DFT results

| compound | space group | method | result |
|---|---|---|---|
| Y3Se2S2 | C2/m, monoclinic | r2SCAN+rVV10 | volume of the unit cell 352.2 Å³; number of formula units Z 2; volume per atom 25.16 Å³ |
| Ca2CuAuN | P4/mmm, tetragonal | BLYP | cell volume (5 atoms) 98.21 Å³ |
| In5ScN6 | Cm, monoclinic | PET-OMAD-S (machine-learned potential) | volume of the unit cell 366.9 Å³; number of atoms in the cell 24 |
| Y2(CN2)3 | R-3c | DFT-HSE06 | cell volume V (hexagonal axes) 1072 Å³; number of atoms in the cell 66; volume per atom 16.25 Å³ |